compound & symmetry & functional & result \\
\hline
RbRhS$_{2}$ & R$\bar{3}$m & DFT-r2SCAN & effective hole mass parallel to the ab plane 1.1 m0; m$_{h}$* (∥ c) 2.0 m0 \\
RbGa$_{3}$ & I$\bar{4}$m2 & DFT-r2SCAN & effective hole mass parallel to the ab plane 0.17 m0; m$_{h}$* (∥ c) 1.2 m0 \\
CsTlGa$_{2}$Br$_{8}$ & R$\bar{3}$ & r²SCAN+rVV10 & effective hole mass parallel to the ab plane 1.8 m0; m$_{h}$* (∥ c) 7.5 m0 \\
Na2Si3O7 & C2/c & DFT-r2SCAN & effective mass of holes at 6° to the bc-plane normal 2.0 m0; b-axis hole effective mass 3.6 m0; effective mass of holes at 6° to the c-axis 4.6 m0 \\
Tl$_{4}$VBr$_{7}$ & C2/m & r²SCAN+U+rVV10 & hole effective mass at 9° from the normal to the ab plane 0.94 m0; b-axis hole effective mass 1.0 m0; hole effective mass at 9° from the a axis 1.7 m0 \\
C$_{13}$H$_{14}$Cl$_{2}$N$_{2}$Zn & P2$_{1}$/m & r²SCAN+rVV10 & hole effective mass at 3° from the a axis 14 m0; b-axis hole effective mass 25 m0; hole effective mass at 3° from the normal to the ab plane 34 m0 \\
K2Na3OsO6 & C2/m & DFT-r2SCAN & b-axis hole effective mass 13 m0; effective mass of holes at 14° to the bc-plane normal 17 m0 \\
SrAu$_{2}$GeS$_{4}$ & I222 & r²SCAN+rVV10 & m$_{h}$* (∥ c) 0.33 m0; b-axis hole effective mass 0.49 m0; m$_{h}$* along a 1.6 m0 \\